DFT results

When aragonite-type BLaO3 is calculated with r²SCAN, the density is 5.30 g/cm³ and the cohesive energy is 7.07 eV/atom. When BLaO3 (high-temperature monoclinic, P21/m) is measured, the density is 5.06 g/cm³ (directly measured density).

When CoFe3O6 in R32 is calculated with r2SCAN+U, the density is 5.40 g/cm³.

When orthorhombic As4K2NiTa2 in C222, orthorhombic is calculated with r2SCAN+rVV10, the density is 6.04 g/cm³, the energy above competing phases is 78 meV/atom and the cohesive energy is 4.47 eV/atom.

When AgNiCl4 in P-1 is calculated with r2SCAN+rVV10, the density is 3.98 g/cm³, the energy above competing phases is 29 meV/atom and the cohesive energy is 3.04 eV/atom.